NaMgF3 (Pnma) by rev-vdW-DF2 → unit cell volume (20 atoms) 228.8 Å³
Mg<sub>4</sub>ZnCdS<sub>6</sub> (C2/m, #12) by DFT-LDA → conventional cell volume (24 atoms) 413.9 Å³, volume per atom 17.24 Å³
Hg<sub>3</sub>Al<sub>2</sub>S<sub>2</sub>Br<sub>4</sub> (P-1, #2) by r2SCAN+rVV10 → volume of the conventional unit cell 306.1 Å³, number of atoms in the cell 11, volume per atom 27.83 Å³
Pd<sub>3</sub>Ge (I4/mcm, #140) by r2SCAN meta-GGA → unit cell volume 238.2 Å³, number of atoms in the cell 16